DFT results

With PBEsol, we obtain for In4N3P (Cm, #8) a reflectance at 589 nm of 26.68 %, a refractive index at 589 nm of 3.015, an extinction coefficient at 589 nm of 0.573, a refractive index at 193 nm of 2.138 and an extinction coefficient at 193 nm of 1.904.

Calculations on antiperovskite Yb3AlC (Pm-3m, #221) (lattice fixed to that of Yb3InC) with PBEsol yield a reflectance at 589 nm of 44.32 %, a refractive index at 589 nm of 1.495, an extinction coefficient at 589 nm of 2.125, a refractive index at 193 nm of 0.685 and an extinction coefficient at 193 nm of 1.307.